First-principles data

| Formula | Space group | Functional | Result |
|---|---|---|---|
| Al4 Ba1 | I4/mmm | r2SCAN | unit-cell volume 236.0 Å³; number of formula units Z 2 |
| trigonal tellurium | P3<sub>2</sub>21 | PBEsol | volume of the conventional unit cell 96.08 Å³; number of atoms in the cell 3 |
| purple plague (AuAl<sub>2</sub>) | Fm-3m | SevenNet-0 (machine-learned potential) | unit-cell volume (Z = 4) 223.0 Å³ |
| TaV<sub>2</sub> Laves phase | Fd-3m | r2SCAN | unit cell volume 359.1 Å³; number of formula units Z 8 |
| Mo1 Ta1 | C2/m | optPBE-vdW | conventional cell volume (12 atoms) 204.2 Å³ |
| Ge4 Ni3 Ru1 Sr2 | C222 | r2SCAN | cell volume V (20 atoms) 363.2 Å³; volume per atom 18.16 Å³ |
| As1 N4 O4 Sb3 | P1 | PBEsol | cell volume V 224.6 Å³; number of formula units Z 1 |
| Ag2 P1 Sr8 | C2/m | r²SCAN+rVV10 | unit cell volume (22 atoms) 979.7 Å³ |
| Ac1 Pt2 Tl1 | Pmma | r2SCAN | unit cell volume 192.9 Å³; number of formula units Z 2; volume per atom 24.11 Å³ |
| Bi2SeS2 | P321 | rev-vdW-DF2 | unit-cell volume (70 atoms) 1986 Å³ |
| O9 Rb2 Si4 | P-1 | r2SCAN | unit cell volume 515.4 Å³; number of atoms in the cell 30; volume per atom 17.18 Å³ |
| Bi2 S5 Sn2 | P-3m1 | r²SCAN+rVV10 | unit cell volume 227.8 Å³; number of atoms in the cell 9 |